Compound, Space group, Theory, Result, measured
C22H30N4O12Zn3, "P-1, No. 2", r2SCAN+rVV10 shifted to the HSE06 gap, long-wavelength refractive index 1.71; high-frequency dielectric constant 2.93; refractive index n (λ = 589 nm) 1.79; optical anisotropy Δn in the long-wavelength limit 0.350; birefringence (λ = 589 nm) 0.513; direct-transition absorption onset at α = 1 × 10⁴ cm⁻¹ 3.24 eV, -
OsScSr2O6 double perovskite, -, r2SCAN shifted to the HSE06 gap, long-wavelength refractive index 2.25; high-frequency dielectric constant 5.05; refractive index n (λ = 589 nm) 2.44; optical anisotropy Δn in the long-wavelength limit 0.071; birefringence (λ = 589 nm) 0.136; direct-transition absorption onset at α = 1 × 10⁴ cm⁻¹ 2.76 eV, -
GaBiSrS4, "P21/m, No. 11", r2SCAN shifted to the HSE06 gap+SOC, long-wavelength refractive index 2.73; high-frequency dielectric constant 7.45; refractive index n (λ = 589 nm) 3.26; optical anisotropy Δn in the long-wavelength limit 0.169; birefringence (λ = 589 nm) 0.008; direct-transition absorption onset at α = 1 × 10⁴ cm⁻¹ 2.17 eV, -
KTlCdSe2, C2/m, r2SCAN+rVV10 shifted to the HSE06 gap, long-wavelength refractive index 2.43; high-frequency dielectric constant 5.91; refractive index n (λ = 589 nm) 2.70; optical anisotropy Δn in the long-wavelength limit 0.091; birefringence (λ = 589 nm) 0.216; direct-transition absorption onset at α = 1 × 10⁴ cm⁻¹ 2.31 eV, -
Pb2Rb2CsF7, "C2/m, No. 12", r2SCAN shifted to the HSE06 gap, long-wavelength refractive index 1.61; high-frequency dielectric constant 2.60; refractive index n (λ = 589 nm) 1.64; optical anisotropy Δn in the long-wavelength limit 0.007; birefringence (λ = 589 nm) 0.006; Abbe coefficient 30, -
Nb3TeCl7, "P-3m1, No. 164", r2SCAN+rVV10 shifted to the HSE06 gap, long-wavelength refractive index 2.58; high-frequency dielectric constant 6.65; refractive index n (λ = 589 nm) 2.43; optical anisotropy Δn in the long-wavelength limit 0.383; birefringence (λ = 589 nm) 0.050; direct-transition absorption onset at α = 1 × 10⁴ cm⁻¹ 1.59 eV, -
Ra2NCl, "R-3m, No. 166", r2SCAN+rVV10 shifted to the HSE06 gap, long-wavelength refractive index 2.20; high-frequency dielectric constant 4.83; refractive index n (λ = 589 nm) 2.37; optical anisotropy Δn in the long-wavelength limit 0.046; birefringence (λ = 589 nm) 0.052; direct-transition absorption onset at α = 1 × 10⁴ cm⁻¹ 2.60 eV, -
VC2O6, "P-1, No. 2", r2SCAN+U+rVV10 shifted to the HSE06 gap, long-wavelength refractive index 2.02; high-frequency dielectric constant 4.08; refractive index n (λ = 589 nm) 2.11; optical anisotropy Δn in the long-wavelength limit 0.482; birefringence (λ = 589 nm) 0.557; Abbe coefficient 14, -
Cu6La2Sr2Ba2O13, "Fmm2, No. 42", r2SCAN shifted to the HSE06 gap, long-wavelength refractive index 2.43; high-frequency dielectric constant 5.91; refractive index n (λ = 589 nm) 2.78; optical anisotropy Δn in the long-wavelength limit 0.571; birefringence (λ = 589 nm) 0.929; direct-transition absorption onset at α = 1 × 10⁴ cm⁻¹ 2.45 eV, -
Ag2NaHCl4, "Fmm2, No. 42", r2SCAN shifted to the HSE06 gap, long-wavelength refractive index 1.82; high-frequency dielectric constant 3.31; refractive index n (λ = 589 nm) 1.86; optical anisotropy Δn in the long-wavelength limit 0.151; birefringence (λ = 589 nm) 0.163; Abbe coefficient 32, -
MgCoSi2O6, C2/c, r2SCAN+U shifted to the HSE06 gap, long-wavelength refractive index 1.68; high-frequency dielectric constant 2.81; refractive index n (λ = 589 nm) 1.69; optical anisotropy Δn in the long-wavelength limit 0.011; birefringence (λ = 589 nm) 0.010; Abbe coefficient 61, -
TlRbSbF5, "Cmcm, No. 63", r2SCAN shifted to the HSE06 gap, long-wavelength refractive index 1.68; high-frequency dielectric constant 2.83; refractive index n (λ = 589 nm) 1.71; optical anisotropy Δn in the long-wavelength limit 0.039; birefringence (λ = 589 nm) 0.039; Abbe coefficient 35, -
Ni2CdK3F9, "P-3m1, No. 164", r2SCAN+U shifted to the HSE06 gap, long-wavelength refractive index 1.51; high-frequency dielectric constant 2.27; refractive index n (λ = 589 nm) 1.52; optical anisotropy Δn in the long-wavelength limit 0.002; birefringence (λ = 589 nm) 0.003; Abbe coefficient 67, -
FeCaO3, "P-1, No. 2", r2SCAN+U shifted to the HSE06 gap, long-wavelength refractive index 2.23; high-frequency dielectric constant 4.95; refractive index n (λ = 589 nm) 2.40; optical anisotropy Δn in the long-wavelength limit 0.404; birefringence (λ = 589 nm) 0.516; direct-transition absorption onset at α = 1 × 10⁴ cm⁻¹ 2.55 eV, -
V2CaRb2O7, "P21/c, No. 14", r2SCAN shifted to the HSE06 gap, long-wavelength refractive index 1.80; high-frequency dielectric constant 3.25; refractive index n (λ = 589 nm) 1.84; optical anisotropy Δn in the long-wavelength limit 0.082; birefringence (λ = 589 nm) 0.087; Abbe coefficient 29, -
GdAgRb2Cl6, "Fm-3m, No. 225", r2SCAN+rVV10 shifted to the HSE06 gap, long-wavelength refractive index 1.67; high-frequency dielectric constant 2.78; refractive index n (λ = 589 nm) 1.69; Abbe coefficient 49; direct-transition absorption onset at α = 1 × 10⁴ cm⁻¹ 5.48 eV; computed absorption edge offset above Eg 0.49 eV, -
scolecite (CaAl2Si3O10·3H2O), -, r2SCAN shifted to the HSE06 gap, long-wavelength refractive index 1.50; high-frequency dielectric constant 2.26; refractive index n (λ = 589 nm) 1.51; optical anisotropy Δn in the long-wavelength limit 0.015; birefringence (λ = 589 nm) 0.016; Abbe coefficient 80, "refractive index = 1.519 (scolecite, single crystal, at 589 nm), size of the birefringence = 0.007 (scolecite, approximate)"
BaCaCr2O8, P-3m1, r2SCAN shifted to the HSE06 gap, long-wavelength refractive index 1.90; high-frequency dielectric constant 3.61; refractive index n (λ = 589 nm) 1.97; optical anisotropy Δn in the long-wavelength limit 0.003; birefringence (λ = 589 nm) 0.012; Abbe coefficient 19, -
AgBi2F12, P-1, r2SCAN+rVV10 shifted to the HSE06 gap, long-wavelength refractive index 1.69; high-frequency dielectric constant 2.86; refractive index n (λ = 589 nm) 1.74; optical anisotropy Δn in the long-wavelength limit 0.080; birefringence (λ = 589 nm) 0.106; Abbe coefficient 14, -
C14H14N4O3, "P-1, No. 2", r2SCAN+rVV10 shifted to the HSE06 gap, long-wavelength refractive index 1.92; high-frequency dielectric constant 3.70; refractive index n (λ = 589 nm) 2.12; optical anisotropy Δn in the long-wavelength limit 0.730; birefringence (λ = 589 nm) 1.041; direct-transition absorption onset at α = 1 × 10⁴ cm⁻¹ 2.27 eV, -
C26H38Cl2N2O4Ru2, P-1, r2SCAN+rVV10 shifted to the HSE06 gap, long-wavelength refractive index 1.76; high-frequency dielectric constant 3.09; refractive index n (λ = 589 nm) 1.80; optical anisotropy Δn in the long-wavelength limit 0.085; birefringence (λ = 589 nm) 0.100; Abbe coefficient 26, -
MnPb2TlCl8, "P2/m, No. 10", r2SCAN+U+rVV10 shifted to the HSE06 gap, long-wavelength refractive index 2.26; high-frequency dielectric constant 5.13; refractive index n (λ = 589 nm) 2.04; optical anisotropy Δn in the long-wavelength limit 0.123; birefringence (λ = 589 nm) 0.122; direct-transition absorption onset at α = 1 × 10⁴ cm⁻¹ 0.89 eV, -
Y2Hf2O5Se2, I4/mmm, r2SCAN shifted to the HSE06 gap, long-wavelength refractive index 2.28; high-frequency dielectric constant 5.20; refractive index n (λ = 589 nm) 2.38; optical anisotropy Δn in the long-wavelength limit 0.005; birefringence (λ = 589 nm) 0.015; Abbe coefficient 18, -
VCs2Cl4, "I4/mmm, No. 139", r2SCAN+U+rVV10 shifted to the HSE06 gap, long-wavelength refractive index 1.70; high-frequency dielectric constant 2.89; refractive index n (λ = 589 nm) 1.72; optical anisotropy Δn in the long-wavelength limit 0.005; birefringence (λ = 589 nm) 0.005; Abbe coefficient 45, -
CoBF5, "C2/c, No. 15", r2SCAN+U shifted to the HSE06 gap, long-wavelength refractive index 1.38; high-frequency dielectric constant 1.92; refractive index n (λ = 589 nm) 1.39; optical anisotropy Δn in the long-wavelength limit 0.036; birefringence (λ = 589 nm) 0.039; Abbe coefficient 93, -
C22H30N4O2, "P-1, No. 2", r2SCAN+rVV10 shifted to the HSE06 gap, long-wavelength refractive index 1.99; high-frequency dielectric constant 3.96; refractive index n (λ = 589 nm) 2.47; optical anisotropy Δn in the long-wavelength limit 0.978; birefringence (λ = 589 nm) 1.974; direct-transition absorption onset at α = 1 × 10⁴ cm⁻¹ 2.45 eV, -
Tl2InPaCl8, P2/m, r2SCAN+rVV10 shifted to the HSE06 gap, long-wavelength refractive index 1.95; high-frequency dielectric constant 3.79; refractive index n (λ = 589 nm) 2.06; optical anisotropy Δn in the long-wavelength limit 0.124; birefringence (λ = 589 nm) 0.214; direct-transition absorption onset at α = 1 × 10⁴ cm⁻¹ 2.36 eV, -
FeCuNa2O4, "P2/m, No. 10", r2SCAN+U shifted to the HSE06 gap, long-wavelength refractive index 2.25; high-frequency dielectric constant 5.05; refractive index n (λ = 589 nm) 2.54; optical anisotropy Δn in the long-wavelength limit 0.340; birefringence (λ = 589 nm) 0.557; direct-transition absorption onset at α = 1 × 10⁴ cm⁻¹ 2.55 eV, -
NdErSe3, Cmcm, r2SCAN+rVV10 shifted to the HSE06 gap, long-wavelength refractive index 2.74; high-frequency dielectric constant 7.51; refractive index n (λ = 589 nm) 3.11; optical anisotropy Δn in the long-wavelength limit 0.098; birefringence (λ = 589 nm) 0.255; direct-transition absorption onset at α = 1 × 10⁴ cm⁻¹ 2.11 eV, -
Na2BaCuF8, P-1, r2SCAN shifted to the HSE06 gap, long-wavelength refractive index 1.58; high-frequency dielectric constant 2.50; refractive index n (λ = 589 nm) 1.61; optical anisotropy Δn in the long-wavelength limit 0.143; birefringence (λ = 589 nm) 0.168; Abbe coefficient 23, -
ZnBaSbH, "P3m1, No. 156", r2SCAN shifted to the HSE06 gap, long-wavelength refractive index 3.07; high-frequency dielectric constant 9.43; refractive index n (λ = 589 nm) 4.06; optical anisotropy Δn in the long-wavelength limit 0.416; birefringence (λ = 589 nm) 1.203; direct-transition absorption onset at α = 1 × 10⁴ cm⁻¹ 1.99 eV, -
HfCaBr6, "P-31m, No. 162", r2SCAN+rVV10 shifted to the HSE06 gap, long-wavelength refractive index 1.89; high-frequency dielectric constant 3.56; refractive index n (λ = 589 nm) 1.94; optical anisotropy Δn in the long-wavelength limit 0.058; birefringence (λ = 589 nm) 0.064; Abbe coefficient 21, -